1. Gd1 O4 Ta1 [I4_1/a, No. 88], (001) slab: HSE06, as a correction to r2SCAN surface EA (HSE06) 2.33 eV, E_vac − E_VBM (HSE06) 8.51 eV
2. Al1 Pd9 Sn2 [P4/mmm, No. 123]: DFT (r2SCAN) g(EF) 0.61 per eV per atom